DFT results

trigonal Ga2InPd2 (space group #164) was studied in r²SCAN, where its V/N equals 17.8 Å3/atom.
Within r2SCAN+rVV10, PuH2Cl8 (space group P-1) is found to have a shortest H–Cl bond length of 1.29 Å and a shortest Pu–Cl bond length of 2.44 Å.
LiRbHgTe (space group F-43m) was studied in SCAN, where its V/N equals 32.1 Å3/atom.
cubic barium lutetium tantalate (space group #225) was studied in GGA-PBEsol, where its lowest optical-branch frequency at the BZ center (negative for an imaginary mode) equals -71.76 cm-1.
hexagonal CaMg7 (space group #187) was studied in r²SCAN, where its ρλ product along the least favorable axis equals 18.5 ×10⁻¹⁶ Ω m².
hexagonal Ge3SeTi5 (space group #193) was studied in DFT-LDA (remark: doubtful: it includes the strain energy of another functional's geometry), where its E_f equals -0.82 eV atom⁻¹.
Within r2SCAN with HSE06 band edges, Al on Y's site in cubic Y2O3 (space group Ia-3) (site 8a at 0 0 0) (remark: further charges may be stable) is found to have a number of singly occupied orbitals in the +3 charge state of 1, a number of singly occupied orbitals in the +1 charge state of 1 and a number of singly occupied orbitals in the 0 charge state of 0.00.
Within r²SCAN, NbCoGa2 (space group P4/mmm) (-3% uniaxial strain along [100], other dimensions held) (remark: without LO-TO splitting) is found to have a top zone-centre optical mode of 267 cm-1.
Sr5La19Bi3S29 (space group P1) (gap: HSE06, wavelength: 248, period: 100, width: 30, height: 150) was studied in Meep, on r2SCAN with the gap of HSE06, where its extinction ratio of the wire grid at 248 nm equals 51.8 dB and its transmittance of the wire-grid polariser at a wavelength of 248 nm equals 41 %.
Within PET-MAD-S 1.6+D3(BJ) (machine-learned potential), orthorhombic HgNa2S2Se2Si (space group #42) is found to have an E_f of -0.87 eV atom⁻¹.
Within r2SCAN with HSE06 band edges, Si on B's site in ZnTi(BO3)2 (space group P21/c) (in the growth that favours it most) (remark: further charges may be stable) is found to have a formation energy in the +1 charge state with the Fermi level at the valence band maximum of -2.34 eV and a formation energy in the 0 charge state with the Fermi level at the valence band maximum of 0.99 eV.
trigonal AuTe2Y (space group #164) was studied in SCAN (remark: doubtful: the gap is so narrow that the bands may be crossed or inverted), where its calculated minimum direct energy gap equals 0.726 eV.